crystal; space group; method; result
CsPaS3; R-3m, no. 166; r2SCAN+rVV10; "ρ 4.74 g/cm³; energy above the lowest-energy combination of other phases 47 meV per atom; energy of cohesion 5.17 eV per atom"
TiF2; Fm-3m; DFT (PBE); theoretical E_gap 0.54 eV
Al4Sb3As; R3m, no. 160; DFT (PBE); "hole effective mass (harmonic mean over directions) 0.170 m_0; Hill-averaged shear modulus GH 31.59 GPa; Young's modulus E in the Hill approximation 78.90 GPa; elastic modulus C11 98.92 GPa; elastic modulus C12 31.00 GPa"
La12Ni2Sn3; I4/mmm; r2SCAN meta-GGA; "ρ 6.63 g/cm³; energy above the lowest-energy combination of other phases 64 meV per atom; energy of cohesion 4.31 eV per atom; electronic density of states at the Fermi level N(EF) 0.95 per eV per atom"
AgNbMoO6; P-421m, no. 113; PBE0; formation energy -1.92 eV per atom
LuCo3Be2; P6/mmm, no. 191; PBEsol+DMFT at 600 K with a fixed double counting; "relative DMFT spectral weight of the magnetic ions at the poorer gap edge (taken as 0 for no gap or a gap set by a wide band) 0.0 %; average long-lived magnetic moment of the Co atoms from DMFT 0.4 μ_B"
tetragonal LaFeAsO; -; r2SCAN meta-GGA; "ρ 6.48 g/cm³; energy above the lowest-energy combination of other phases -93 meV per atom; energy of cohesion 5.59 eV per atom"
HfZrTc4; F-43m, no. 216; r2SCAN meta-GGA; "ρ 10.86 g/cm³; energy of cohesion 6.53 eV per atom; electronic density of states at the Fermi level N(EF) 1.102 per eV per atom"